CsCuI$_{2}$Cl$_{6}$ (space group P$\bar{1}$, triclinic); hybrid DFT (HSE06); calculated energy gap for one spin direction 2.33 eV
Ba4HoPt3O12 (space group C2/m); hybrid DFT (HSE06) (remark: 4f levels left out); calculated energy gap for one spin direction 3.87 eV
Ag4FeF8 (space group C2/m); hybrid DFT (HSE06); calculated energy gap for one spin direction 3.29 eV
UPu$_{6}$O$_{12}$ (space group R$\bar{3}$, rhombohedral); hybrid DFT (HSE06); calculated energy gap for one spin direction 5.54 eV
CrTi$_{2}$Te$_{4}$ (space group C2/m, monoclinic); hybrid DFT (HSE06); calculated energy gap for one spin direction 0.85 eV
Ba$_{3}$LaFe$_{2}$O$_{9}$ (space group P$\bar{3}$m1, trigonal); hybrid DFT (HSE06); calculated energy gap for one spin direction 2.77 eV
MnUSe$_{4}$ (space group P2/m, monoclinic); hybrid DFT (HSE06); calculated energy gap for one spin direction 2.47 eV
Li$_{3}$Mn$_{2}$TiSe$_{6}$ (space group C2/m, monoclinic); hybrid DFT (HSE06); calculated energy gap for one spin direction 1.53 eV
Fr$_{3}$Mn$_{2}$I$_{8}$ (space group R$\bar{3}$m, rhombohedral); hybrid DFT (HSE06); calculated energy gap for one spin direction 4.53 eV